Calculated properties

FeCo2Ni [P4/mmm] by DFT (r2SCAN) → cell volume (4 atoms) 43.72 Å³
hexagonal MoWSb2 [P-6m2, #187] by rSCAN → volume of the conventional unit cell 78.64 Å³, number of formula units Z 1, volume per atom 19.66 Å³
Cs2CdHgF6 [Fm-3m] by DFT-PBE → unit cell volume 787.4 Å³, number of formula units Z 4
triclinic C18H12F4 [P-1, #2] by rVV10 (remark: doubtful: the cell isn't fully relaxed) → unit cell volume 336.1 Å³, number of formula units Z 1
cubic AuMgN [F-43m, #216] by DFT (r2SCAN) → unit cell volume 170.0 Å³, number of formula units Z 4, volume per atom 14.17 Å³
rhombohedral In5NSb4 [R3m, #160] by AM05 → unit-cell volume (hexagonal axes) 927.1 Å³, number of atoms in the cell 30
tetragonal Hf2Ge [I4/mcm, #140] by DFT (r2SCAN) → unit cell volume 230.3 Å³, number of formula units Z 4
tetragonal ZnBaSb2 [I4/mmm, #139] by optB86b-vdW → unit-cell volume (Z = 4) 473.1 Å³
triclinic Sn6Na5 [P1, #1] by DFT (r2SCAN) → unit cell volume 340.8 Å³, number of atoms in the cell 11
orthorhombic AlIn2BAs4 [Amm2, #38] by MACE-MPA-0+D3(BJ) (machine-learned potential) → cell volume V (Z = 2) 371.0 Å³
Nb2V2GeSi [P4mm] by MACE-MPA-0 (machine-learned potential) → unit cell volume 90.19 Å³, number of formula units Z 1, volume per atom 15.03 Å³
trigonal S [P3221, #154] by r2SCAN+D4 → volume of the conventional unit cell (9 atoms) 217.3 Å³, volume per atom 24.14 Å³
rhombohedral TiPbY2O6 [R32, #155] by MACE-MPA-0+D3(BJ) (machine-learned potential) → unit cell volume (hexagonal axes, Z = 3) 443.6 Å³, volume per atom 14.79 Å³
defect chalcopyrite Ga2CdSe4 [I-4, #82] by DFT-PBEsol → unit-cell volume (Z = 2) 354.8 Å³
orthorhombic CoZrHf2 [Cmc21, #36] by HISS → unit cell volume (Z = 4) 314.6 Å³
monoclinic WGeSi [C2/c, #15] by DFT-PBEsol → cell volume 169.7 Å³, number of formula units Z 4